Computed values

Crystal, Symmetry, System, Theory, Remark, Result
KEuGeS4, P21, -, r²SCAN+rVV10, -, net magnetic moment 0.86 μB per atom
CsCl-type EuTe, -, -, HSE06 hybrid DFT, -, theoretical gap of one spin 1.18 eV
orthorhombic SnLaGe, Cmcm, -, r2SCAN meta-GGA, -, mean interband ε2 from 800 to 2500 nm 27
hexagonal ZnHg₂Mg₃Gd₃, P-62m, -, r2SCAN meta-GGA, -, mean Bader basin volume (Gd) 21.2 Å³; mean Bader basin volume (Mg) 9.7 Å³; mean Bader basin volume (Hg) 41.8 Å³; mean Bader basin volume (Zn) 43.0 Å³
amorphous Ge₂₀Te₃₀Se₅₀ (at.%), -, -, r²SCAN+rVV10, a learned potential made the glass; this method failed its lab check; its conductivities tend to be low, Allen-Feldman thermal conductivity at 300 K 0.124 W/(m K); thermal diffusivity at 300 K 0.104 mm²/s
tetragonal In₂ZnTe₄, P-42m, hole-type charge carriers, r²SCAN + SOC, "The undoped crystal's own electrons and holes change the coefficient by 10 μV/K or more up to 10¹⁸ per cm³ at 900 K, and the second set's often at heavier doping and lower temperature too. Those values hang on the gap, and on giving electrons and holes the same relaxation time. r2SCAN usually makes a gap too narrow. HSE06 gives these bands a gap of 1.23 eV", highest power factor over relaxation time (300 K) 6.1 ×10¹⁰ W/(m K² s); highest power factor over relaxation time (600 K) 22 ×10¹⁰ W/(m K² s); highest power factor over relaxation time (900 K) 42 ×10¹⁰ W/(m K² s)
tetragonal TiInCu₂NaSe₄, P-42m, in the Cu₂AgInTiSe₄ lattice, AK13, -, hole mass (harmonic mean over directions) 1.249 m_e
triclinic C₁₃H₁₃F₃N₂O₄S, P-1, -, r²SCAN+rVV10, -, hole mass (normal to the bc plane) 7.4 m_e; hole mass (at 3° from b) 8.5 m_e
hexagonal K₄P₂O₇, P6₃/mmc, -, r2SCAN meta-GGA, -, gap slope with pressure 48.6 meV/GPa; theoretical gap slope with log volume -2.05 eV; theoretical least direct gap slope with log volume -2.05 eV; hydrostatic bulk modulus 42.1 GPa
Sc5Sb3, P63/mcm, -, "Meep, on r²SCAN", -, wire-grid extinction ratio at 365 nm 29.1 dB; wire-grid transmittance at 365 nm 65 %
BaSr, P63/mmc, -, WC, -, density of states within about 0.2 eV of the Fermi level 1.331 states/eV per atom
cubic Sr₈N₄S (311), F-43m, "terminated by half a plane of Sr over Sr and Sr, from the bulk band edges", HSE06 hybrid DFT, -, surface ionization energy 2.40 eV
Li4TaO5, I4/m, -, r2SCAN meta-GGA, -, Curie temperature 159 K; mean field temperature 303 K; Curie Weiss temperature 303 K; magnon bandwidth 1270 meV
monoclinic ordered CdGeAs₀.₅P₁.₅ (001), C2, "terminated by half a plane of As over Cd, from the bulk band edges", r2SCAN meta-GGA, -, surface ionization energy 4.71 eV
monoclinic BiCaO₃, C2/m, -, r²SCAN + SOC, -, valence spin splitting 0.00 meV; valence spin splitting coefficient α 0.00 eV Å; conduction spin splitting 0.00 meV; conduction spin splitting coefficient α 0.00 eV Å
trigonal Mo₂ReS₃Se₃, P3m1, -, v2-sregTM, -, density of states within about 0.2 eV of the Fermi level 0.456 states/eV per atom
PdAsSe4, P2/m, -, r²SCAN+rVV10, -, shear modulus 21.6 GPa; Young's modulus 55.2 GPa; Poisson ratio 0.28; density 6.24 g/cm³; hydrostatic bulk modulus 34.8 GPa; universal anisotropy index 2.7
cubic IrFePuU, F-43m, -, r2SCAN meta-GGA, -, states at Fermi level with spin-orbit coupling 0.94 per eV per atom
monoclinic Fe₂La₂Si₂B, C2/m, -, r2SCAN meta-GGA, "metallic, and in good metals electrons carry most of the heat", bulk over shear modulus 1.57; longitudinal sound speed 4.85 km/s; transverse sound speed 2.85 km/s; mean sound speed 3.16 km/s; Debye temperature 354 K; minimum lattice thermal conductivity 0.84 W/(m K)
tetragonal ThNBr, P4/nmm, nitrogen-site vacancy, r²SCAN+rVV10 with HSE06 band edges, further charges may be stable, zero phonon line (hole capture at charge +1) 2.18 eV; mean phonon energy (hole capture at charge +1) 44 meV
ullmannite-type IrBiSe, -, n-type conduction, HSE06 + SOC, -, Seebeck coefficient at 300 K (doping 1e+18 per cm³) -504 μV/K; Seebeck coefficient at 300 K (doping 1e+19 per cm³) -309 μV/K; Seebeck coefficient at 300 K (doping 1e+20 per cm³) -142 μV/K; Seebeck coefficient at 300 K (doping 1e+21 per cm³) -68 μV/K
orthorhombic ZnPt₄Rh₅, Pmmm, -, r2SCAN meta-GGA, -, states at Fermi level with spin-orbit coupling 1.39 per eV per atom; cohesive energy with spin-orbit coupling 4.92 eV/atom
orthorhombic InCo₂Y, Pmma, -, r2SCAN meta-GGA, -, log moment slope with log volume 0.53; hydrostatic bulk modulus 95.8 GPa
monoclinic BiLaSrBaO₆, Cm, -, G0W0+BSE, doubtful, binding energy of the lowest direct exciton 0.744 eV
C20H20N4O6S2, P-1, -, r²SCAN+rVV10, -, energy above hull 185 meV/atom; cohesive energy 4.96 eV/atom; density 1.66 g/cm³
tetragonal Zn₄Au₂Ca, P4₂/mnm, -, r2SCAN meta-GGA, -, width of hyperbolic range 0.00 eV; mean interband ε2 from 800 to 2500 nm 39
monoclinic ordered RbLiPSe₃, C2/m, -, r²SCAN+rVV10, -, theoretical band gap 1.65 eV
Ti2PdCu, Pmmm, -, r2SCAN meta-GGA, -, net magnetic moment 0.00 μB per atom
monoclinic SnBiBS₄ (001), P2₁, terminated by Bi over S, r²SCAN+rVV10, -, outer atoms move out from slab middle (Bi) -0.07 Å
Os2Be2Al, P4/mbm, -, OFR2, -, formation energy -0.35 eV per atom
tetragonal PtFe₃MnB₄, P4₂mc, "double counting: fixed, kelvin: 600", "r²SCAN+DMFT at 600 K with a fixed double counting, paramagnetic", -, largest instantaneous local moment along one axis by DMFT 2.49 μB
orthorhombic In₄Pt₂La₅, Pbam, -, r2SCAN meta-GGA, -, states at Fermi level with spin-orbit coupling 0.63 per eV per atom